DFT results

| formula | space group | case | method | remark | result |
|---|---|---|---|---|---|
| Hg2Zn4SeTe5 | P3m1 | - | DFT (r2SCAN) | - | Hill shear modulus 19.77 GPa; Hill-averaged Young's modulus 52.02 GPa; elastic constant C11 75.05 GPa; elastic constant C12 32.14 GPa; elastic constant C13 29.57 GPa |
| FeF4 | P212121 | - | r2SCAN+U | - | bulk modulus 30 GPa |
| P4/nmm ThOS(001) on Fd-3m Ge(100) | - | - | r2SCAN+rVV10 | - | work of separation per unit area 0.997 J/m^2; closest atomic contact across the interface 2.50 Å; interface dipole (ID) -0.0777 eV |
| P6/mmm TaB2(10-12) on P4mm BaTiO3(100) | - | - | r2SCAN+rVV10 | - | closest atomic contact across the interface 1.98 Å; interface dipole (ID) -0.23 eV |
| Sr3Ga2O6(1 0 3) | I4/mmm | outermost layer 2 O, subsurface Ga and Sr and, on the other side, outermost layer O, subsurface Sr | DFT (r2SCAN) | - | mean surface energy γ 1.15 J/m^2; occupied surface-state energy relative to the VBM 0.89 eV; onset of empty surface states below the bulk CB edge 0.41 eV; mean direction-averaged surface stress (tensile positive) 1.2 N/m |
| alpha-AgGaO2 | R-3m | p-type conduction | HSE06 with spin–orbit coupling | - | maximum PF/τ at 300 K 44 ×10¹⁰ W/(m K² s); maximum PF/τ at 600 K 89 ×10¹⁰ W/(m K² s); maximum PF/τ at 900 K 120 ×10¹⁰ W/(m K² s) |
| Ga2GeTe | I-42d | - | HSE06+D3 | - | theoretical bandgap energy 1.27 eV |
| K4TlBr5 | I4/m | - | r2SCAN+rVV10 | - | shortest K–Br bond length 3.26 Å; shortest Tl–Br bond length 3.28 Å |
| Zr2RuSi2 | P4/mbm | - | DFT (r2SCAN) | - | bulk modulus 178 GPa |
| Ta2RhPt | Cmmm | - | hybrid DFT (HSE06) | - | theoretical bandgap energy 0.00 eV |
| K2HfTeO6 | Fm-3m | uniaxial [001] strain of +2.4% | r2SCAN+D3(BJ) | - | lowest zone-center optical phonon frequency (negative if imaginary) 126.5 cm⁻¹; mean electronic dielectric constant ε∞ 3.866; directionally averaged long-wavelength refractive index 1.966; signed birefringence (nε − nω) 0.009 |
| ThIr2Si2 | P4/nmm | - | DFT (r2SCAN) | - | density 12.89 g/cm³; energy above the convex hull of competing phases -95 meV/atom; cohesive energy (E_coh) 7.07 eV atom⁻¹; Fermi-level density of states 0.53 per eV per atom |
| NaBa3FeO6 | R-3c | - | r2SCAN+U | - | E_hull 0.0 meV/atom; density 5.73 g/cm³ |
| Sn-for-Si substitution at the C49-TiSi2(021)//Si(110) interface | - | 0.6×10¹⁴ atoms/cm² | DFT (r2SCAN) | the contact is strongly strained; an idealized interface; this method failed its lab check | dopant segregation energy (interface minus Si bulk) -0.62 eV; segregation energy from bulk C49-TiSi2 -1.05 eV |
| Ge8Se7S | P-1 | p-type conduction | HSE06 with spin–orbit coupling | - | Seebeck coefficient at 900 K and a carrier concentration of 1e+18 cm⁻³ 683 μV K⁻¹; Seebeck coefficient at 900 K and a carrier concentration of 1e+19 cm⁻³ 489 μV K⁻¹; Seebeck coefficient at 900 K and a carrier concentration of 1e+20 cm⁻³ 294 μV K⁻¹; Seebeck coefficient at 900 K and a carrier concentration of 1e+21 cm⁻³ 122 μV K⁻¹ |
| Te2SO7 | Pmn21 | Cl(O) defect, Wyckoff position 4b at (0.24, 0.91, 0.87), most favourable chemical potential limit for the defect | r2SCAN+rVV10 with HSE06 band edges | - | midgap formation energy 1.41 eV |
| Y2Co2Si | C2/c | - | DFT (r2SCAN) | - | n(Y 4d) per atom summed over filled states 2.2; DOS-weighted average of E − EF over occupied Y 4d states -2.23 eV; n(Co 3d) per atom summed over filled states 7.9; DOS-weighted average of E − EF over occupied Co 3d states -1.83 eV; n(Si 3p) per atom summed over filled states 3.1; DOS-weighted average of E − EF over occupied Si 3p states -3.13 eV |
| Ca2Ag9In | R-3m | - | DFT (r2SCAN) | - | σ_abs/V for a small spherical nanoparticle in water at λ = 400–700 nm 30 μm²/μm³; σ_abs/V for a small spherical nanoparticle in water at λ = 700–1350 nm 2.6 μm²/μm³ |
| LaIr3Zn2 | P6/mmm | - | DFT (r2SCAN) | metallic, and in good metals electrons carry most of the heat | bulk modulus divided by modulus of rigidity 2.46; vl 4.52 km/s; speed of sound (transverse waves) 2.32 km/s; Debye sound velocity vD 2.60 km/s; θ_Debye 298 K; theoretical minimum κL 0.76 W m-1 K-1 |
| TiW3N4 | Pm-3m | - | DFT (r2SCAN) | elastically unstable | stiffness matrix element C11 662 GPa; stiffness matrix element C12 212 GPa; stiffness matrix element C44 -6.0 GPa |
| LaRhCN | P4/nmm | - | DFT (r2SCAN) | - | mean La Bader volume 19.2 Å3; mean Rh Bader volume 14.7 Å3; mean C Bader volume 7.4 Å3; mean N Bader volume 13.2 Å3 |
| BaHf(PO4)2 | C2/m | - | GW (G0W0@r2SCAN) | - | theoretical minimum direct band gap 8.31 eV; spectral weight of the quasiparticle peak at the VBM 0.80; quasiparticle weight at the conduction band minimum 0.84; theoretical fundamental gap including spin–orbit effects 8.20 eV; theoretical direct band gap with SOC 8.29 eV |
| Li2Sr3Sc2O5S2 | I4/mmm | - | DFT (r2SCAN) | - | V/N 15.7 Å^3/atom |
| LiBeBr3 | P21/m | - | r2SCAN+rVV10 | - | mh* along b 0.53 m_0; m* of holes at 2° from the normal to (100) 23 m_0; hole eff. mass (2° from c) 35 m_0 |
| VCrCo6 | P-6m2 | - | DFT-PBEsol | - | V/N 10.2 Å^3/atom |
| Hf2ZrB6 | P6/mmm | - | DFT (r2SCAN) | - | bare conduction-electron plasma energy Ep 4.67 eV; minimum principal-axis bare plasma energy ħω_p,min 4.50 eV; lowest plasmon frequency 21.75 eV; opaque-surface solar absorptance α_sol 45 %; luminous transmittance T_lum for a 10 nm thin film 22 %; width of the hyperbolic region 0.00 eV |
| Au2AgSb | P4/mmm | - | hybrid DFT (HSE06) | - | theoretical fundamental gap including spin–orbit effects 0.00 eV |
| NbNiRhIr | Pmmm | - | DFT (r2SCAN) | - | real dielectric function ε1(633 nm) 13; ε2 at 633 nm 49 |
| Co5Ag3 | Pmm2 | - | PET-OMat-S (machine-learned potential) | - | Hill shear modulus 31.88 GPa; Hill-averaged Young's modulus 88.52 GPa; polycrystalline Poisson's ratio ν (Hill average) 0.389; polycrystalline longitudinal sound velocity 4.305 km/s; polycrystalline transverse sound velocity 1.838 km/s; elastic-constant Debye temperature TD 259.1 K |
| KRh2Se4 | P2/m | - | r2SCAN+rVV10 | - | plasma energy ħω_p 1.47 eV; RMS Fermi velocity 1.62 ×10⁵ m/s; product of electrical resistivity ρ and carrier mean free path λ 39.8 ×10⁻¹⁶ Ω m²; lowest free-carrier plasma energy 0.83 eV; largest principal value of ωp 1.84 eV; resistivity scaling figure of merit ρλ for the best axis 27.0 ×10⁻¹⁶ Ω m² |
| KNiPuSe3 | P21/m | - | r2SCAN+rVV10 | - | magnetic moment 0.00 μB per atom |
| BaNbF7 | P21/m | - | DFT (r2SCAN) | - | E_hull 8 meV/atom; cohesive energy (E_coh) 5.37 eV atom⁻¹; density 4.61 g/cm³ |